r2SCAN with HSE06 band edges run on orthorhombic Zn2AlO2N [Cmc21], C-on-N substitution (CN) (remark: further charges may be stable) finished: emission width at 300 K (hole capture at charge -1) = 0.53 eV